Calculated properties

Q: What does r2SCAN give for Sc2SrS3 (space group P-3m1)?
A: The visible light transmission (VLT) through a 10 nm film is 84 %, the bandwidth of hyperbolic dispersion is 0.56 eV and the absorptive part ε2 of the interband dielectric function averaged from 800 to 2500 nm is 16.

Task: estimate the r2SCAN result for TiHf2Sc3N6 (space group C2/m).
Answer: visible light transmission (VLT) through a 10 nm film 83 %, bandwidth of hyperbolic dispersion 0.00 eV and absorptive part ε2 of the interband dielectric function averaged from 800 to 2500 nm 19

Task: estimate the r2SCAN result for NbTiMg2N4 (space group P2/m).
Answer: visible light transmission (VLT) through a 10 nm film 63 %, bandwidth of hyperbolic dispersion 0.32 eV and absorptive part ε2 of the interband dielectric function averaged from 800 to 2500 nm 0.94

Task: estimate the r2SCAN result for AuY2O4 (space group I4/mmm).
Answer: visible light transmission (VLT) through a 10 nm film 97 %, bandwidth of hyperbolic dispersion 1.74 eV and absorptive part ε2 of the interband dielectric function averaged from 800 to 2500 nm 0.00

Q: What does r2SCAN give for BaCaAu2Ga2 (space group P-3m1)?
A: The visible light transmission (VLT) through a 10 nm film is 27 %, the bandwidth of hyperbolic dispersion is 0.01 eV and the absorptive part ε2 of the interband dielectric function averaged from 800 to 2500 nm is 18.

Task: estimate the r2SCAN+rVV10 result for C24H24F6PS16 (space group P-1).
Answer: visible light transmission (VLT) through a 10 nm film 92 %, bandwidth of hyperbolic dispersion 0.26 eV and absorptive part ε2 of the interband dielectric function averaged from 800 to 2500 nm 0.92

Q: What does r2SCAN give for TiHf4Sc3N8 (space group R-3m)?
A: The visible light transmission (VLT) through a 10 nm film is 81 %, the bandwidth of hyperbolic dispersion is 0.00 eV and the absorptive part ε2 of the interband dielectric function averaged from 800 to 2500 nm is 17.

Q: What does r2SCAN+rVV10 give for Na2CsTe2 (space group P2_1/m)?
A: The visible light transmission (VLT) through a 10 nm film is 90 %, the bandwidth of hyperbolic dispersion is 1.09 eV and the absorptive part ε2 of the interband dielectric function averaged from 800 to 2500 nm is 0.08.